Simulation summary

formula, symmetry, case, theory, remark, result
MgZr2Al, "I4/mmm, tetragonal", -, PET-MAD-S 1.6 (machine-learned potential), -, lowest zone-center optical phonon frequency (negative if imaginary) 120.8 1/cm
GeSiO4, "Cmmm, orthorhombic", "biaxial ε∥ = -2%, (001) plane", DFT-PBEsol, -, lowest zone-center optical phonon frequency (negative if imaginary) 175.2 1/cm; direction-averaged lattice contribution to the thermal conductivity at 300 K 58.24 W/(m·K); direction-averaged lattice contribution to the thermal conductivity at 300 K with every element isotopically pure 61.68 W/(m·K)
CaRhNiPb2, "I-4m2, tetragonal", -, DFT-r2SCAN, -, lowest zone-center optical phonon frequency (negative if imaginary) 34.54 1/cm
Ag2ScGaSe4, I-4, -, PET-MAD-S 1.6 (machine-learned potential), -, lowest zone-center optical phonon frequency (negative if imaginary) 23.39 1/cm
Ni4Ag5Cu, P4/mmm, -, MACE-MPA-0 (machine-learned potential), -, lowest zone-center optical phonon frequency (negative if imaginary) 44.78 1/cm
MgZnSi, F-43m, on the lattice of MgZnGa, PET-OMAD-S (machine-learned potential), -, lowest zone-center optical phonon frequency (negative if imaginary) 216.0 1/cm
beta-V2O5, P21/m, -2.4% biaxial strain in the (001) plane, r2SCAN+D3(BJ), -, lowest zone-center optical phonon frequency (negative if imaginary) 101.7 1/cm
MgLaAg2, "R-3m, rhombohedral", -, DFT-HSE06, -, lowest zone-center optical phonon frequency (negative if imaginary) 83.34 1/cm
NiAl4, "R-3m, rhombohedral", -, HISS, -, lowest zone-center optical phonon frequency (negative if imaginary) 103.6 1/cm
Bi4Se3O4, "Amm2, orthorhombic", "biaxial ε∥ = -2.4%, (010) plane", DFT-r2SCAN, -, lowest zone-center optical phonon frequency (negative if imaginary) 29.48 1/cm
Ag3Au2Zn, P4/mmm, -, PET-OMAD-S (machine-learned potential), -, lowest zone-center optical phonon frequency (negative if imaginary) 61.09 1/cm
SrCu2Al9, "P6/mmm, hexagonal", -, PET-OMat-S (machine-learned potential), -, lowest zone-center optical phonon frequency (negative if imaginary) -42.02 1/cm
Cd4SSe2Te, I-42m, -, DFT-r2SCAN, -, "lowest zone-center optical phonon frequency (negative if imaginary) 41.71 1/cm; direction-averaged lattice contribution to the thermal conductivity at 300 K 5.194 W/(m·K); κL (⊥ c, 300 K) 5.219 W/(m·K); direction-averaged lattice contribution to the thermal conductivity at 300 K with every element isotopically pure 5.271 W/(m·K)"
TlAlS2, "I4/mcm, tetragonal", -, DFT-r2SCAN, -, lowest zone-center optical phonon frequency (negative if imaginary) -58.55 1/cm
Ba2IrNiO6, "I4/mmm, tetragonal", in the Sr2IrNiO6 lattice, DFT-r2SCAN, -, lowest zone-center optical phonon frequency (negative if imaginary) 138.2 1/cm
K3NaO2, "P-4m2, tetragonal", -, DFT-PBEsol, -, lowest zone-center optical phonon frequency (negative if imaginary) 40.81 1/cm; ε∞ (isotropic average) 3.260; orientationally averaged refractive index in the long-wavelength limit 1.806
Li2InGaSe2Te2, C2, -, PET-OMat-S (machine-learned potential), -, lowest zone-center optical phonon frequency (negative if imaginary) 55.10 1/cm
Zn2GaAl, "C2/m, monoclinic", at 8 GPa, DFT-HSE06, -, lowest zone-center optical phonon frequency (negative if imaginary) 86.44 1/cm
In2AlGaSe4, "I-42m, tetragonal", -, DFT-HSE06, -, lowest zone-center optical phonon frequency (negative if imaginary) -41.41 1/cm
In5GaN6, "P2/m, monoclinic", -, MACE-MPA-0 (machine-learned potential), -, lowest zone-center optical phonon frequency (negative if imaginary) -39.56 1/cm
CdBe3STe3, "R3m, rhombohedral", -, PBEsol+U+SOC, -, lowest zone-center optical phonon frequency (negative if imaginary) 66.87 1/cm
PdAlSn, "F-43m, cubic", -, PET-OMAD-S (machine-learned potential), -, lowest zone-center optical phonon frequency (negative if imaginary) 175.4 1/cm
Gd3GaO, "Pm-3m, cubic", under uniaxial strain of -3.6% in the [001] direction, DFT-PBEsol, not the ground state, lowest zone-center optical phonon frequency (negative if imaginary) 91.30 1/cm
Sc3In3Al2N8, "P2/m, monoclinic", -, DFT-r2SCAN, -, lowest zone-center optical phonon frequency (negative if imaginary) 120.0 1/cm; ε∞ (isotropic average) 7.547; orientationally averaged refractive index in the long-wavelength limit 2.747